DFT results

Q: What does r2SCAN+rVV10 give for Cs2AuVS4 (space group Fddd)?
A: The field gradient Vzz (Cs) is -6.99 ×10²¹ V/m², the field gradient's asymmetry (Cs) is 0.84, the quadrupole coupling size (Cs) is 0.580 MHz, the highest NQR line (Cs) is 0.115 MHz, the field gradient Vzz (V) is -0.65 ×10²¹ V/m² and the field gradient's asymmetry (V) is 0.52.

Q: What does r2SCAN meta-GGA give for Cu₂AgZn₈ (space group No. 12)?
A: The field gradient Vzz (Cu) is -0.78 ×10²¹ V/m², the field gradient's asymmetry (Cu) is 0.92, the quadrupole coupling size (Cu) is 4.14 MHz, the highest NQR line (Cu) is 2.34 MHz, the field gradient Vzz (Ag) is -1.30 ×10²¹ V/m² and the field gradient's asymmetry (Ag) is 0.11.

Task: estimate the r2SCAN meta-GGA result for SrMg₄Pt₂ (space group No. 136).
Answer: field gradient Vzz (Sr) 2.78 ×10²¹ V/m², field gradient's asymmetry (Sr) 0.06, quadrupole coupling size (Sr) 20.5 MHz, highest NQR line (Sr) 3.42 MHz, field gradient Vzz (Mg) 1.84 ×10²¹ V/m² and field gradient's asymmetry (Mg) 0.46

Task: estimate the r2SCAN meta-GGA result for Cu13CrGe3S16 (space group P-43n).
Answer: field gradient Vzz (Cr) 0.00 ×10²¹ V/m², field gradient Vzz (Ge) 0.27 ×10²¹ V/m², field gradient's asymmetry (Ge) 0.00, quadrupole coupling size (Ge) 1.30 MHz and highest NQR line (Ge) 0.217 MHz

Task: estimate the r2SCAN+rVV10 result for Rb₂NiWS₄ (space group No. 70).
Answer: field gradient Vzz (Rb) -2.57 ×10²¹ V/m², field gradient's asymmetry (Rb) 0.52, quadrupole coupling size (Rb) 8.29 MHz, highest NQR line (Rb) 4.33 MHz, field gradient Vzz (Ni) -2.86 ×10²¹ V/m² and field gradient's asymmetry (Ni) 0.05

Task: estimate the r2SCAN meta-GGA result for La₂MgGe₃ (space group No. 62).
Answer: field gradient Vzz (Mg) -0.81 ×10²¹ V/m², field gradient's asymmetry (Mg) 0.99, quadrupole coupling size (Mg) 3.89 MHz and highest NQR line (Mg) 1.03 MHz

Q: What does r2SCAN+rVV10 give for La₄BiTeS₂ (space group No. 74)?
A: The field gradient Vzz (Bi) is 2.85 ×10²¹ V/m², the field gradient's asymmetry (Bi) is 0.73, the quadrupole coupling size (Bi) is 29.1 MHz, the highest NQR line (Bi) is 4.63 MHz, the field gradient Vzz (Te) is -4.34 ×10²¹ V/m² and the field gradient's asymmetry (Te) is 0.15.

Task: estimate the r2SCAN+rVV10 result for BaSrAg₂Bi₂ (space group No. 164).
Answer: field gradient Vzz (Ba) 0.29 ×10²¹ V/m², field gradient's asymmetry (Ba) 0.00, quadrupole coupling size (Ba) 1.68 MHz, highest NQR line (Ba) 0.838 MHz, field gradient Vzz (Sr) 0.43 ×10²¹ V/m² and field gradient's asymmetry (Sr) 0.00

Task: estimate the r2SCAN meta-GGA result for ScWMn₄ (space group No. 216).
Answer: field gradient Vzz (Sc) 0.69 ×10²¹ V/m², field gradient's asymmetry (Sc) 0.70, quadrupole coupling size (Sc) 3.66 MHz, highest NQR line (Sc) 0.742 MHz, field gradient Vzz (W) 4.26 ×10²¹ V/m² and field gradient's asymmetry (W) 0.09

Q: What does r2SCAN+rVV10 give for Ni₄Co₂PdSe₁₂ (space group No. 12)?
A: The field gradient Vzz (Co) is 3.50 ×10²¹ V/m², the field gradient's asymmetry (Co) is 0.68, the quadrupole coupling size (Co) is 35.5 MHz and the highest NQR line (Co) is 7.23 MHz.

Q: What does r2SCAN+U give for LuMn2O5 (space group Pbam)?
A: The field gradient Vzz (Lu) is 10.9 ×10²¹ V/m², the field gradient's asymmetry (Lu) is 0.87, the quadrupole coupling size (Lu) is 922 MHz and the highest NQR line (Lu) is 182 MHz.

Task: estimate the r2SCAN meta-GGA result for KCrUO₆(NO₃) (space group No. 14).
Answer: field gradient Vzz (K) 1.49 ×10²¹ V/m², field gradient's asymmetry (K) 0.32, quadrupole coupling size (K) 2.18 MHz, highest NQR line (K) 1.11 MHz, field gradient Vzz (Cr) -1.15 ×10²¹ V/m² and field gradient's asymmetry (Cr) 0.98

Q: What does r2SCAN+rVV10 give for Ba₅ReN₅ (space group No. 12)?
A: The field gradient Vzz (Re) is -4.25 ×10²¹ V/m², the field gradient's asymmetry (Re) is 0.63, the quadrupole coupling size (Re) is 199 MHz and the highest NQR line (Re) is 56.1 MHz.

Task: estimate the r2SCAN+rVV10 result for Ca₄NBr₅ (space group No. 12).
Answer: field gradient Vzz (N) -1.13 ×10²¹ V/m², field gradient's asymmetry (N) 0.77, quadrupole coupling size (N) 0.558 MHz and highest NQR line (N) 0.525 MHz

Q: What does r2SCAN+U give for CsUNb₂O₈ (space group No. 164)?
A: The field gradient Vzz (Cs) is -2.97 ×10²¹ V/m², the field gradient's asymmetry (Cs) is 0.00, the quadrupole coupling size (Cs) is 0.247 MHz, the highest NQR line (Cs) is 0.053 MHz, the field gradient Vzz (Nb) is -0.39 ×10²¹ V/m² and the field gradient's asymmetry (Nb) is 0.00.

Q: What does r2SCAN+rVV10 give for RaLuCuSe3 (space group Cmcm)?
A: The field gradient Vzz (Ra) is 8.35 ×10²¹ V/m², the field gradient's asymmetry (Ra) is 0.65, the field gradient Vzz (Lu) is 3.19 ×10²¹ V/m², the field gradient's asymmetry (Lu) is 0.45, the quadrupole coupling size (Lu) is 270 MHz and the highest NQR line (Lu) is 56.6 MHz.

Q: What does r2SCAN+rVV10 give for RbKPtS₂ (space group No. 44)?
A: The field gradient Vzz (Rb) is 3.96 ×10²¹ V/m², the field gradient's asymmetry (Rb) is 0.57, the quadrupole coupling size (Rb) is 12.8 MHz, the highest NQR line (Rb) is 6.73 MHz, the field gradient Vzz (K) is 1.28 ×10²¹ V/m² and the field gradient's asymmetry (K) is 0.97.

Q: What does r2SCAN meta-GGA give for Zn3Ga3Al (space group R-3)?
A: The field gradient Vzz (Zn) is -1.06 ×10²¹ V/m², the field gradient's asymmetry (Zn) is 0.79, the quadrupole coupling size (Zn) is 3.14 MHz, the highest NQR line (Zn) is 0.859 MHz, the field gradient Vzz (Ga) is 1.06 ×10²¹ V/m² and the field gradient's asymmetry (Ga) is 0.84.

Task: estimate the r2SCAN meta-GGA result for Cr₂S₃ (space group No. 167).
Answer: field gradient Vzz (Cr) 0.196 ×10²¹ V/m², field gradient's asymmetry (Cr) 0.00, quadrupole coupling size (Cr) 0.709 MHz, highest NQR line (Cr) 0.355 MHz, field gradient Vzz (S) -4.48 ×10²¹ V/m² and field gradient's asymmetry (S) 0.01

Task: estimate the r2SCAN+rVV10 result for RaHI (space group P4/nmm).
Answer: field gradient Vzz (Ra) 9.61 ×10²¹ V/m², field gradient's asymmetry (Ra) 0.00, field gradient Vzz (H) -0.053 ×10²¹ V/m², field gradient's asymmetry (H) 0.00, quadrupole coupling size (H) 0.0036 MHz and highest NQR line (H) 0.0027 MHz

Q: What does r2SCAN meta-GGA give for YCoZn₄ (space group No. 51)?
A: The field gradient Vzz (Y) is 3.53 ×10²¹ V/m², the field gradient's asymmetry (Y) is 0.46, the field gradient Vzz (Co) is -2.07 ×10²¹ V/m², the field gradient's asymmetry (Co) is 0.95, the quadrupole coupling size (Co) is 21.0 MHz and the highest NQR line (Co) is 4.06 MHz.

Task: estimate the r2SCAN+rVV10 result for C₃₂H₃₂N₂O₄S₄ (space group No. 2).
Answer: field gradient Vzz (N) -7.42 ×10²¹ V/m², field gradient's asymmetry (N) 0.06, quadrupole coupling size (N) 3.67 MHz and highest NQR line (N) 2.81 MHz

Task: estimate the r2SCAN meta-GGA result for AlTa₇N₈ (space group No. 225).
Answer: field gradient Vzz (Al) 0.00 ×10²¹ V/m²

Task: estimate the r2SCAN meta-GGA result for AgAl₃ (space group No. 13).
Answer: field gradient Vzz (Ag) -0.85 ×10²¹ V/m² and field gradient's asymmetry (Ag) 0.10